We ran a learned potential, on a structure that the potential relaxed and DFT didn't on La<sub>2</sub>C<sub>2</sub>I (space group C2/m) and found that its MLIP-relaxed volume (no DFT relaxation) is 23.40 Å³ per atom, its formation energy from a machine-learning potential on its own relaxed structure without DFT relaxation is -0.854 eV atom⁻¹ and its machine-learned force field energy above the hull of competing phases (MLFF-optimised geometry, not optimised by DFT) is 14 meV atom⁻¹.
We ran a learned potential, on a structure that the potential relaxed and DFT didn't on barium indium bismuth telluride (Ba<sub>2</sub>In<sub>13</sub>BiTe<sub>2</sub>) (space group Cmcm) and found that its MLIP-relaxed volume (no DFT relaxation) is 30.02 Å³ per atom, its formation energy from a machine-learning potential on its own relaxed structure without DFT relaxation is -0.432 eV atom⁻¹ and its machine-learned force field energy above the hull of competing phases (MLFF-optimised geometry, not optimised by DFT) is 34 meV atom⁻¹.